Calculations on WCo7 intermetallic (P-6m2, hexagonal) with r2SCAN yield a magnetic moment of 1.1 μB/atom. With r2SCAN+rVV10, we obtain for a face-centered cubic Ag(100)/cubic perovskite RbCaF3(100) junction (remark: this method failed a lab check: work of separation) a work of separation of 0.427 J/m².